DFT results

At the DFT (r2SCAN) level, Ba2PdPt2 (Immm, #71) shows a Ba-5d N(E_F) per eV per Ba atom of 0.15, a Pd-4d N(E_F) per eV per Pd atom of 0.37 and a Pt-5d N(E_F) per eV per Pt atom of 0.24.

According to r2SCAN+rVV10, Sc4Te4Se (C2/m, #12) has an absorptive part of the interband relative permittivity at 0.5 eV of 6.4, an absorptive part of the interband relative permittivity at 0.75 eV of 9.9, an absorptive part of the interband relative permittivity at 1 eV of 11, an absorptive part of the interband relative permittivity at 1.25 eV of 5.2, an absorptive part of the interband relative permittivity at 1.5 eV of 5.5 and an absorptive part of the interband relative permittivity at 2 eV of 7.4.

According to MACE-MPA-0 (machine-learned potential), a neutral Sn-on-Pd antisite (site 2 of 3) in Sr2Pd4Sn3As (P-4m2) (30-atom cell, from the pure elements) has an E_f of 0.94 eV.

According to DFT (r2SCAN), HfTiSn (P6_3/mmc, #194) has a bare plasma frequency ω_pl of 1.27 eV, an rms Fermi velocity ⟨v_F²⟩^(1/2) of 2.90 ×10⁵ m/s, an interconnect figure of merit ρλ of 97.4 ×10⁻¹⁶ Ω m², a minimum plasma energy ħω_p of 1.00 eV, a maximum plasma frequency of 1.70 eV and an electrical resistivity times electron mean free path (ρ·λ) for transport along the best axis of 58.4 ×10⁻¹⁶ Ω m².